r2SCAN run on Na3AlAs2 (Ibam) finished: formation energy per atom = -0.66 eV atom⁻¹
r2SCAN run on CaNi₂PH (#63) finished: formation energy per atom = -0.76 eV atom⁻¹
r2SCAN run on La₂VIr₃Ge₄ (#115) finished: formation energy per atom = -0.78 eV atom⁻¹
r²SCAN+rVV10 run on Tm(NO3)3 (P21/c) finished: formation energy per atom = -1.10 eV atom⁻¹
r²SCAN+U run on Fr₃CaMn₂F₉ (#164) finished: formation energy per atom = -3.21 eV atom⁻¹
r2SCAN run on La₂Rh₇ (#194) finished: formation energy per atom = -0.48 eV atom⁻¹
r2SCAN run on Cr₂Ni₆Ir (#69) finished: formation energy per atom = 0.01 eV atom⁻¹
r²SCAN+rVV10 run on ZrAs₂Se₅ (#2) finished: formation energy per atom = -0.65 eV atom⁻¹
MS0 run on Ba₄Cd₂BiAsSb₂ (#6) (remark: doubtful: it includes the strain energy of another functional's geometry) finished: formation energy per atom = -0.90 eV atom⁻¹
r2SCAN run on CuNbO₄ (#13) finished: formation energy per atom = -1.87 eV atom⁻¹
r²SCAN+rVV10 run on C₁₃HF₉N₂ (#2) finished: formation energy per atom = -0.63 eV atom⁻¹
r2SCAN run on Sr₂Sn₂ZnCdSb₄ (#8) finished: formation energy per atom = -0.48 eV atom⁻¹